First-principles data

YScO3(110) [Pnma]/AlGaN2(100) [Pmc21] [wurtzite (11-20)] interface by r²SCAN+rVV10 with HSE06 band edges => valence band offset (film relative to the substrate) -1.21 eV, conduction band offset (film relative to the substrate) 0.70 eV
YCuAu (space group P-6m2) by r²SCAN => nearest-neighbour bond length d(Cu–Au) 2.55 Å, nearest-neighbour bond length d(Y–Au) 3.11 Å
Sr3Ga2O6 (space group P1) by HSE => theoretical energy band gap 4.5 eV
Cu2Ge3O8 (space group C2/m) by r²SCAN => E_f -1.4 eV/atom
K4F3Br (space group Pmmm) by PBEsol0 => theoretical minimum direct energy gap 6.445 eV
Sr2ZrNbO6 (space group I4/m) by SevenNet-0 (machine-learned potential) => atomic volume 14 A^3/atom
Tm4Os7Ge6 (space group Im-3m) by r²SCAN => density of states at the Fermi level 0.87 per eV per atom
Mg3PN (space group P4/mbm) by r²SCAN shifted to the HSE06 gap => theoretical energy difference ΔE (absorption onset minus band gap) 0.11 eV, photon energy at which the direct absorption coefficient reaches 10 μm⁻¹ 3.17 eV, direct absorption coefficient at 589 nm 0.00 per μm, η_max of an ideal 0.5 μm thick solar cell (direct transitions only) 14.0 %
cupric molybdate-III, -4.5% (010) biaxial strain, out-of-plane dimension fixed by GGA-PBEsol (remark: not the ground state; doubtful) => lowest q = 0 optical phonon frequency ν_opt (minus sign if imaginary) 120.1 1/cm
CaAg2S2 (space group P-3m1) by r²SCAN+rVV10 => atomic volume 20 A^3/atom
NpCuAs2 (space group P4/nmm) by r²SCAN => number of electrons in occupied 6d states per Np atom 2.4, number of electrons in occupied 5f states per Np atom 4.2, occupied Np 5f band center relative to the Fermi level -0.81 eV, number of electrons in occupied 3d states per Cu atom 9.7, occupied Cu 3d band center relative to the Fermi level -3.26 eV, number of electrons in occupied 4s states per As atom 1.5
MgBeSe2 (space group I-42d) by r²SCAN => first moment of the normalized magnesium partial phonon density of states 255 1/cm, first moment of the normalized beryllium partial phonon density of states 439 1/cm, first moment of the normalized selenium partial phonon density of states 151 1/cm
MgNiSn4 (space group I4/mcm) by r²SCAN => Fermi-level density of states g(EF) in the presence of SOC 0.36 per eV per atom
strontium orthogermanate (space group I4/mmm), T = 600 K by r²SCAN => frequency ω at which the normalized cumulative κL reaches 50% 79 1/cm, frequency ω at which the normalized cumulative κL reaches 90% 340 1/cm
Ti2NiB2 (space group P4/mbm) by r²SCAN => atomic volume 10 A^3/atom
Ca2Pd3Sn4 (space group Cmce) by r²SCAN => nearest-neighbour bond length d(Pd–Sn) 2.71 Å, nearest-neighbour bond length d(Ca–Pd) 3.19 Å
C8H7ClO2S (space group P21/c) by r²SCAN+rVV10 shifted to the HSE06 gap => refractive index for 589 nm light polarised parallel to the b-axis 1.84, principal index of refraction at λ = 589 nm with vibration direction 5° from c 1.85, n(589 nm) nearly ⊥ bc 1.90
La2OS2 (space group Pnma), at 600 K by r²SCAN => median heat-carrier speed in the most thermally conductive direction 1.7 km/s, median relaxation time τ of the heat carriers in the direction of maximum thermal conductivity 3.7 ps
SrZnF4 (space group P21/c) by r²SCAN => r2SCAN gap without SOC 5.23 eV
HfZr4Zn5 (space group P4/mmm), (001) surface, ending in Zr over Zn, Zr, Zn, Zr, Zn and Hf by r²SCAN => workfunction 4.0 eV
C10H11F4N3O6 (space group C2) by HSE => theoretical smallest direct band-gap energy Eg,dir 5.85 eV, theoretical Eg (with SOC) 5.72 eV
Sc6Co4NiPd (space group I4/mmm) by HSE => theoretical energy band gap 0.0 eV
Zr2CoNiGe2 (space group Pmc21), superlattice, 1/1 stacking by SevenNet-0 (machine-learned potential) => GH 42.73 GPa, VRH Young's modulus 117.5 GPa, ω_max(Γ) of the simulation cell 240.0 1/cm, Poisson's ratio (Hill) 0.375, vL (polycrystal) 5.225 km/s, polycrystalline transverse sound velocity 2.339 km/s
PtCo3 (space group Pm-3m) by WC => theoretical energy band gap 0.0 eV
Im-3m Nb(100) on Pnma Ba3GeO(010) by r²SCAN+rVV10 => shortest interfacial contact distance 1.93 Å, interface dipole barrier 1.78 eV
Ti9NbAl2 (space group P4/mmm) by r²SCAN => R at λ = 450 nm 56 %, R at λ = 550 nm 56 %, R at λ = 633 nm 57 %, R at λ = 650 nm 58 %
CaMg3GeN4 (space group I41/a) by HSE => theoretical energy band gap 3.4 eV
BaAsS2 (space group P21/c) by HSE => theoretical energy band gap 2.0 eV
BaPtV2O8 (space group P-3), at 300 K by r²SCAN => κL along a in a single 100 nm grain 2.0 W/(m·K), phonon thermal conductivity in the b direction inside one 100 nm grain 2.0 W/(m·K), c-axis lattice thermal conductivity of a single 100 nm grain 1.6 W/(m·K)
PdAg2Au2 (space group Pmmm), superlattice, 1/1 stacking by r²SCAN+rVV10 => theoretical energy band gap 0.0 eV
Y2LuInO (space group P4/mmm), external pressure of 15 GPa by HSE (remark: without LO-TO splitting) => top zone-centre optical mode 507 1/cm
Au3Pd (space group I4/mmm), on the lattice of Au3Cu by GGA-PBEsol => electronic DOS in a window of about ±0.2 eV centered on the Fermi energy 0.309 states/eV per atom, GH 45.88 GPa, VRH Young's modulus 128.9 GPa, single-crystal elastic constant C11 259.6 GPa, single-crystal elastic constant C12 216.7 GPa, single-crystal elastic constant C13 203.3 GPa